KInO2 (P63/mmc) was studied in HSE, where its formation energy equals -1.6 eV/atom. Within r²SCAN, the Co-In compound CoIn<sub>8</sub> (P-62m) is found to have an elastic constant (C11) of 73.6 GPa, an elastic constant (C12) of 42.8 GPa, an elastic constant (C13) of 34.9 GPa, an elastic constant (C33) of 64.9 GPa and an elastic constant (C44) of 19.0 GPa. Within r2SCAN+rVV10, BaAsSe<sub>3</sub> (P2<sub>1</sub>/c) is found to have a mean Bader charge (Ba) of 1.49 e, a mean Bader charge (As) of 0.49 e and a mean Bader charge (Se) of -0.66 e. Within r²SCAN, Sr4CaAg (P4/mmm) is found to have an electrons per atom (filled shells, Ag 4d) of 9.9 and a band centre from the Fermi level (filled shells, Ag 4d) of -4.81 eV. Within RPBE, a (01-13) slab of Ag-Al compound Ag<sub>7</sub>Al<sub>2</sub> (P-3m1) (remark: on (01−13), C next to Ag, O to Ag and Al) is found to have a barrier to splitting gaseous CO2 in RPBE of 1.059 eV, an energy of CO2's fragments side by side in RPBE of 0.76 eV and a transition-state energy for splitting CO2 in RPBE of 1.06 eV. Within r²SCAN, PdPtZn (Cm) is found to have a states at the Fermi level per eV per atom of its element (Pd 4d) of 0.43, a states at the Fermi level per eV per atom of its element (Pt 5d) of 0.56 and a states at the Fermi level per eV per atom of its element (Zn 3d) of 0.010. O<sub>C</sub>–S<sub>C</sub> in diamond (C) was studied in HSE (remark: O_C–S_C(0) has rearranged away from the named sites), where its binding energy (positive if they attract) (Fermi level at mid-gap) equals 4.79 eV and its binding energy (positive if they attract) (between neutral defects) equals 5.90 eV. CsNa6Hg4 (P-6m2) was studied in r²SCAN, where its density equals 5.09 g/cm³, its energy above competing phases equals 14 meV/atom, its cohesive energy equals 1.01 eV/atom and its states at Fermi level equals 0.42 per eV per atom. titanium chromium oxide (Ti<sub>3</sub>CrO) (Pm-3m) was studied in r²SCAN, where its shear modulus equals 50 GPa and its Young's modulus equals 135 GPa. Within r2SCAN+U, CsCr3F9 (P6/mmm) is found to have a nearest neighbours (Cr–F) of 1.95 Å and a nearest neighbours (Cs–F) of 3.29 Å. Fm-3m Al (100) on a Pna2<sub>1</sub> ZnCl<sub>2</sub> (110) substrate was studied in r2SCAN+rVV10, where its shortest distance across equals 2.34 Å and its interface dipole equals -0.494 eV. Y3RuO7 (C2221) was studied in Boltzmann equation in r2SCAN, where its share of the lattice thermal conductivity that is tunnelling between modes at 300 K by the Boltzmann equation in r2SCAN equals 33.24 % and its mean width of the phonons, as a share of their frequency, in r2SCAN at 300 K equals 6.5 %.